Simulation summary

Mg3AuN [Pm-3m] | r2SCAN meta-GGA | electrons per atom (filled shells, Au 5d) 9.8 | band centre from the Fermi level (filled shells, Au 5d) -4.92 eV | electrons per atom (filled shells, N 2p) 5.0 | band centre from the Fermi level (filled shells, N 2p) -3.66 eV
ScHfCoRh [#216] | r2SCAN meta-GGA | electrons per atom (filled shells, Sc 3d) 1.9 | band centre from the Fermi level (filled shells, Sc 3d) -2.47 eV | electrons per atom (filled shells, Hf 5d) 3.0 | band centre from the Fermi level (filled shells, Hf 5d) -2.67 eV | electrons per atom (filled shells, Co 3d) 7.8 | band centre from the Fermi level (filled shells, Co 3d) -2.24 eV
SrLa₂AlO [#123] | r2SCAN+rVV10 | electrons per atom (filled shells, La 5d) 2.1 | band centre from the Fermi level (filled shells, La 5d) -1.80 eV | electrons per atom (filled shells, La 4f) 0.1 | band centre from the Fermi level (filled shells, La 4f) -2.53 eV | electrons per atom (filled shells, Al 3p) 2.6 | band centre from the Fermi level (filled shells, Al 3p) -1.20 eV
Ca₃Au₃Al₈ [#12] | r2SCAN meta-GGA | electrons per atom (filled shells, Au 5d) 9.6 | band centre from the Fermi level (filled shells, Au 5d) -5.66 eV | electrons per atom (filled shells, Al 3p) 2.5 | band centre from the Fermi level (filled shells, Al 3p) -3.27 eV
Nb₃Mn₇FeIn [#156] | r2SCAN meta-GGA | electrons per atom (filled shells, In 5s) 1.2 | band centre from the Fermi level (filled shells, In 5s) -6.73 eV | electrons per atom (filled shells, In 5p) 2.7 | band centre from the Fermi level (filled shells, In 5p) -3.32 eV
BaCoCm₂O₅ [#71] | r2SCAN+U | electrons per atom (filled shells, Cm 5f) 7.1 | band centre from the valence band top (filled shells, Cm 5f) -1.22 eV | electrons per atom (filled shells, O 2p) 5.0 | band centre from the valence band top (filled shells, O 2p) -2.87 eV
Ta₄NiGe [#97] | r2SCAN meta-GGA | electrons per atom (filled shells, Ge 4p) 3.1 | band centre from the Fermi level (filled shells, Ge 4p) -4.18 eV
Rb₃Y(IO₃)₆ [#2] | r2SCAN meta-GGA | electrons per atom (filled shells, O 2p) 5.0 | band centre from the valence band top (filled shells, O 2p) -2.24 eV
C₆H₁₀N₂O₂ [#2] | r2SCAN+rVV10 | electrons per atom (filled shells, C 2p) 2.6 | band centre from the valence band top (filled shells, C 2p) -5.03 eV | electrons per atom (filled shells, H 1s) 0.6 | band centre from the valence band top (filled shells, H 1s) -5.36 eV | electrons per atom (filled shells, O 2p) 4.7 | band centre from the valence band top (filled shells, O 2p) -2.89 eV
MgCoRh₂C [#123] | r2SCAN meta-GGA | electrons per atom (filled shells, Co 3d) 7.7 | band centre from the Fermi level (filled shells, Co 3d) -2.27 eV | electrons per atom (filled shells, Rh 4d) 8.2 | band centre from the Fermi level (filled shells, Rh 4d) -2.89 eV | electrons per atom (filled shells, C 2p) 3.3 | band centre from the Fermi level (filled shells, C 2p) -5.87 eV
Y₃PtAg₂ [#164] | r2SCAN meta-GGA | electrons per atom (filled shells, Y 4d) 2.1 | band centre from the Fermi level (filled shells, Y 4d) -2.23 eV | electrons per atom (filled shells, Pt 5d) 9.0 | band centre from the Fermi level (filled shells, Pt 5d) -3.42 eV | electrons per atom (filled shells, Ag 4d) 9.7 | band centre from the Fermi level (filled shells, Ag 4d) -5.34 eV
CsRb₂AlSb₂ [#72] | r2SCAN+rVV10 | electrons per atom (filled shells, Cs 5p) 6.0 | band centre from the valence band top (filled shells, Cs 5p) -10.11 eV | electrons per atom (filled shells, Rb 4p) 6.0 | band centre from the valence band top (filled shells, Rb 4p) -12.22 eV | electrons per atom (filled shells, Al 3p) 2.0 | electrons per atom (filled shells, Sb 5s) 1.6
Ag4Br5Cl2 [P-1] | r2SCAN+rVV10 | electrons per atom (filled shells, Ag 4d) 9.7 | band centre from the Fermi level (filled shells, Ag 4d) -3.23 eV | electrons per atom (filled shells, Br 4p) 5.4 | band centre from the Fermi level (filled shells, Br 4p) -2.29 eV | electrons per atom (filled shells, Cl 3p) 5.5 | band centre from the Fermi level (filled shells, Cl 3p) -2.98 eV
BiMnO(PO4) [P-1] | r2SCAN+U | electrons per atom (filled shells, Bi 6s) 1.7 | band centre from the valence band top (filled shells, Bi 6s) -8.99 eV | electrons per atom (filled shells, Bi 6p) 1.4 | band centre from the valence band top (filled shells, Bi 6p) -4.54 eV | electrons per atom (filled shells, Mn 3d) 5.2 | band centre from the valence band top (filled shells, Mn 3d) -2.05 eV
CaYAgTe₃ [#62] | r2SCAN+rVV10 | electrons per atom (filled shells, Ag 4d) 9.9 | band centre from the valence band top (filled shells, Ag 4d) -4.44 eV | electrons per atom (filled shells, Y 4d) 1.9 | electrons per atom (filled shells, Te 5s) 1.8 | band centre from the valence band top (filled shells, Te 5s) -10.88 eV | electrons per atom (filled shells, Te 5p) 4.9
ErFeC₂ [#38] | r2SCAN meta-GGA | electrons per atom (filled shells, Er 5d) 2.0 | band centre from the Fermi level (filled shells, Er 5d) -4.01 eV | electrons per atom (filled shells, Fe 3d) 6.6 | band centre from the Fermi level (filled shells, Fe 3d) -2.67 eV | electrons per atom (filled shells, C 2p) 3.3 | band centre from the Fermi level (filled shells, C 2p) -5.24 eV